DFT results

HSE06+D3 predicts that CClTh [C2/m] has a conventional cell volume (12 atoms) of 249.2 Å³. DFT (PBEsol) gives BaLiPdZn [R3m] a volume of the unit cell (hexagonal axes) of 281.8 Å³ and a number of formula units Z of 3. DFT (LDA) predicts that bcc V has a cell volume (2 atoms) of 25.04 Å³ and a volume per atom of 12.52 Å³. DFT (r2SCAN) predicts that Al₂CdPd [Fm-3m] has a unit cell volume of 258.8 Å³, a number of formula units Z of 4 and a volume per atom of 16.18 Å³.